Calculated properties

At the r2SCAN+rVV10 level, orthorhombic La2TiO5(001) on a cubic tin telluride (110) substrate shows an ideal work of separation of 0.59 J/m², a shortest distance across the interface of 2.07 Å and an interface dipole Δ of -1.58 eV. According to r²SCAN, tetragonal Zr6WPt in I4/mmm, no. 139 (uniaxial strain ∥ [110]: -1.6%) has a lowest optical phonon frequency at Γ (imaginary shown as negative) of 98.91 1/cm. At the r²SCAN level, Zr2CP in R-3m shows a mean Bader atomic volume of zirconium of 12.5 Å3, a mean Bader atomic volume of carbon of 15.7 Å3 and a mean Bader atomic volume of phosphorus of 22.1 Å3. At the r²SCAN level, Y4SbPS2 in P2/m shows a shear modulus μ of 54.1 GPa, a Young modulus of 134 GPa, a lateral contraction ratio ν of 0.23, a ρ of 5.00 g/cm3, an inverse volume compressibility of 83.6 GPa and a universal anisotropy index A^U of 0.69. According to r²SCAN, K2UOS3 in Pnma has a magnetic moment of 0.00 Bohr magnetons per atom. At the HSE06+SOC level, rhombohedral YInS2 in R3m, no. 160 shows an intrinsic carrier concentration ni at T = 900 K of 1.1e+16 cm⁻³. According to r²SCAN, tetragonal SrCo2Ga2B in P4/mmm, no. 123 has a real part of the dielectric constant at a wavelength of 633 nm of 5.1 and a dielectric loss factor ε″ at 633 nm wavelength of 10. According to vdW-DF-cx, hexagonal SrMgGa4 in P6/mmm, no. 191 has an electronic density of states near the Fermi level (within about 0.2 eV) of 0.443 states/eV per atom. According to GGA-PBEsol, Nb2CP in P63/mmc has a bulk modulus B of 243 GPa. According to r²SCAN, rhombohedral PrNdN2 in R-3m, no. 166 has an energy spacing of the two uppermost valence bands of 0.00 eV. At the HSE level, rhombohedral Ca4Ga6O12(O2) in R3m, no. 160 shows a theoretical energy band gap of 4.46 eV. At the rev-vdW-DF2 level, monoclinic WOCl3 in C2/m, no. 12 (remark: doubtful: the average over energy may be far from the value at the Fermi level itself, and can even change the other way) shows an electronic density of states near the Fermi level (within about 0.2 eV) of 0.962 states/eV per atom. According to r²SCAN, trigonal Nb2W3Si3C8 in P3m1, no. 156 has a lattice parameter along the a axis of 3.176 Å and a unit-cell parameter c of 22.41 Å. At the DFT-LDA level, Ra3Sr3SO5 in Cm shows an average electron effective mass of 0.28 m0. According to HSE, monoclinic LiInI4 in P21/c, no. 14 has a theoretical min. direct gap of 3.19 eV, a theoretical Eg (with SOC) of 2.87 eV and a theoretical direct band gap with SOC of 2.87 eV. At the r²SCAN level, rhombohedral K2Sr(SO4)2 in R-3m, no. 166 shows a mn* parallel to the (001) plane of 0.51 m0 and an electron effective mass along c of 0.52 m0. At the PET-OMat-S (machine-learned potential) level, tetragonal WPt3In2 in P4/mmm, no. 123 (cell parameters taken from WNi3In2) shows a lowest optical phonon frequency at Γ (imaginary shown as negative) of 78.65 1/cm. According to HSE, orthorhombic Rb2ZnTiS4 in Fddd, no. 70 has a theoretical min. direct gap of 3.46 eV and a theoretical Eg (with SOC) of 3.46 eV. According to r²SCAN, SnS2 in R-3m has a r2SCAN λep at 0.1 e⁻/atom doping of 1.01, an ω_log (r2SCAN, electron doping of 0.1 e/atom) of 17.3 meV, a superconducting Tc from an anisotropic r2SCAN calculation with 0.1 extra electrons/atom of 14.7 K and a r2SCAN superconducting Tc for n-type doping of 0.1 electrons/atom of 14.8 K. According to r2SCAN+rVV10, amorphous Hf57Al38Ti5 oxide (remark: a learned potential made the glass) has a mass density of 7.252 g/cm3, a Young modulus of 153.249 GPa, an average coordination number of the cations of 5.741, an average distance between bonded atoms of 2.009 Å and an energy of formation of -3.522 eV atom⁻¹. At the HSE level, the Mg-O pair (Mg_Ga–O_N) in wurtzite GaN shows a binding energy of the complex for Fermi energy at the valence band edge (energy released on pairing) of 0.85 eV, a binding energy of the complex for Fermi energy at mid-gap (energy released on pairing) of 0.98 eV, a binding energy of the complex for Fermi energy at the conduction band edge (energy released on pairing) of 0.98 eV and a binding energy of the complex for neutral defects (energy released on pairing) of 4.04 eV. At the r2SCAN+rVV10 level, monoclinic Ca4SiBr4 in C2/m, no. 12 shows an electron occupation of the 3p subshell per silicon atom of 4.6, a mean energy of the filled silicon 3p states measured from the valence band edge of -1.07 eV, an electron occupation of the 4p subshell per bromine atom of 5.7 and a mean energy of the filled bromine 4p states measured from the valence band edge of -5.48 eV. At the r²SCAN level, orthorhombic CaZn5Ga7 in Imm2, no. 44 shows a volume-specific absorption cross-section σ_abs/V of a small sphere in H₂O (400–700 nm) of 5.2 μm²/μm³ and a volume-specific absorption cross-section σ_abs/V of a small sphere in H₂O (700–1350 nm) of 1.4 μm²/μm³. At the r²SCAN level, SnP2O6 in Cc shows a Sn-site Vzz of -17.4 ×10²¹ V/m² and an asymmetry parameter of the electric field gradient at Sn of 0.25.